Calculated properties

We ran MACE-MPA-0 (machine-learned potential) on wurtzite AlN and found that its unit cell volume (Z = 2) is 42.71 Å³ and its volume per atom is 10.68 Å³.

When WZ InAs is calculated with GFN1-xTB (tight binding), the conventional cell volume is 112.4 Å³ and the number of atoms in the cell is 4.

We ran GGA-PBEsol on ZnSnSb2 (I-42d) and found that its cell volume V (16 atoms) is 496.3 Å³ and its volume per atom is 31.02 Å³.

We ran r²SCAN on BaAu2O2 (I41/amd, No. 141) and found that its unit cell volume (20 atoms) is 383.0 Å³.

We ran GGA-PBEsol on InTe (Pnnm) and found that its cell volume V is 232.3 Å³ and its number of atoms in the cell is 8.

When Pb4Br4I3Cl (Cm, No. 8) is calculated with r2SCAN+rVV10, the volume of the conventional unit cell is 913.6 Å³, the number of atoms in the cell is 24 and the volume per atom is 38.07 Å³.

We ran GGA-PBE on ordered PbS0.5Se0.5 (R3m, No. 160) and found that its cell volume V (hexagonal axes, 12 atoms) is 465.1 Å³.

We ran GGA-PBE on NaBa2ReO6 (Fm-3m, No. 225) and found that its unit cell volume (Z = 4) is 588.0 Å³ and its volume per atom is 14.70 Å³.

We ran WC on HfPdCuIn (F-43m) and found that its unit cell volume is 265.6 Å³ and its number of atoms in the cell is 16.

When Mg4Zn3O7 (R3m, No. 160) is calculated with rigid-ion Morse (force field), the cell volume (hexagonal axes, 42 atoms) is 391.5 Å³.

We ran r²SCAN on tetragonal Nb5Ge3 and found that its conventional cell volume is 537.7 Å³ and its number of formula units Z is 4.

We ran LDA on rhombohedral graphite (C) (R-3m) and found that its unit cell volume (hexagonal axes) is 51.78 Å³ and its number of atoms in the cell is 6.

We ran r2SCAN+U on Ba3Cr2PuO9 (P-3m1, No. 164) and found that its cell volume V is 202.7 Å³ and its number of formula units Z is 1.

When CaAgSe2 (P4/mmm, No. 123) is calculated with WC, the unit cell volume (Z = 1) is 90.27 Å³.

When ordered W0.5Mo0.5N2 (C2, No. 5) is calculated with r²SCAN, the volume of the unit cell (156 atoms) is 2562 Å³.

We ran Hartree-Fock on FrLi3S2 (P-3m1, No. 164) and found that its cell volume V (Z = 1) is 233.0 Å³.